First-principles data

## orthorhombic KGaH2 (potassium gallium hydride) in Cmcm
r²SCAN results
ε∞: 5.23
lattice contribution to the static dielectric constant: 3.15
index of refraction: 2.29
birefringence: 1.150
R (below Eg): 0.153
electronic polarizability αe: 10.0 Å³ per formula unit